Computed values

compound & space group & theory & calculated band gap [eV] \\
\hline
NaHF2 & R-3m, rhombohedral & optB88-vdW & 6.84 \\
Cs2Hg2ZnPo4 & C222, orthorhombic & HSE06 hybrid DFT & 0.22 \\